DFT results

formula & symmetry & theory & result \\
\hline
Ti4Nb2C3N3 & #6 & DFT-PBE & unit-cell volume (Z = 1) 124.6 Å³ \\
TlPuSiS4 & #2 & r²SCAN+rVV10 & unit cell volume 345.1 Å³; number of atoms in the cell 14; volume per atom 24.65 Å³ \\
ThRuSn & #129 & DFT-r2SCAN & unit cell volume (6 atoms) 146.4 Å³; volume per atom 24.40 Å³ \\
ZrRuIn & #63 & DFT-PBEsol & unit cell volume 223.0 Å³; number of formula units Z 4 \\
In5Ga3Se5S3 & #6 & r²SCAN+D3(BJ) & unit cell volume 424.0 Å³; number of formula units Z 1 \\
WMo3SSe7 & #156 & rVV10 & unit cell volume 251.7 Å³; number of formula units Z 1; volume per atom 20.98 Å³ \\
HgO (mercuric oxide) & #160 & DFT-r2SCAN & cell volume (hexagonal axes, Z = 9) 312.2 Å³ \\
SnPbGe2 & #9 & DFT-r2SCAN & unit-cell volume 966.3 Å³; number of atoms in the cell 32 \\
YPtCu4 & #216 & DFT-PBEsol & volume of the unit cell 336.5 Å³; number of atoms in the cell 24 \\
Y3Sc3In2N8 & #10 & DFT-PBEsol & unit cell volume (Z = 1) 203.6 Å³ \\
TiTaC & #12 & DFT-r2SCAN & cell volume 160.7 Å³; number of atoms in the cell 12; volume per atom 13.39 Å³ \\
CrWB4 & P-6m2 & PET-OMat-S (machine-learned potential) & volume of the unit cell 102.8 Å³; number of atoms in the cell 12; volume per atom 8.569 Å³ \\
LiCdBO3 (lithium cadmium borate) & #2 & rev-vdW-DF2 & conventional cell volume 133.3 Å³; number of formula units Z 2 \\
MgCdCu4O6 & #25 & AM05+U & cell volume 128.3 Å³; number of formula units Z 1 \\
CuGaSn & #216 & rSCAN & unit cell volume 227.3 Å³; number of atoms in the cell 12 \\
Cd5SSe2Te2 & #160 & DFT-PBE & cell volume V (hexagonal axes) 947.7 Å³; number of formula units Z 3; volume per atom 31.59 Å³ \\
Sn3TeSSe4 & #8 & DFT-PBEsol & unit cell volume (Z = 2) 472.4 Å³ \\
cubic Laves phase MgZn2 & - & DFT-r2SCAN & conventional cell volume (Z = 8) 385.1 Å³; volume per atom 16.05 Å³ \\
Ca2LaN2 & #166 & r²SCAN+rVV10 & volume of the conventional unit cell (hexagonal axes, 15 atoms) 330.6 Å³; volume per atom 22.04 Å³ \\
LiLuS2 & #141 & r²SCAN+D3(BJ) & cell volume V 304.1 Å³; number of atoms in the cell 16 \\
Rb2LiAsO4 & #36 & DFT-r2SCAN & cell volume 535.4 Å³; number of atoms in the cell 32 \\
Ti4NbNi4P4 & I4/m & DFT-r2SCAN & unit-cell volume (26 atoms) 334.6 Å³ \\
Sb3S4 & #12 & r²SCAN+rVV10 & volume of the unit cell 752.4 Å³; number of formula units Z 4 \\
PdO2 (palladium dioxide) & #164 & vdW-DF-cx & conventional cell volume (Z = 1) 34.41 Å³; volume per atom 11.47 Å³ \\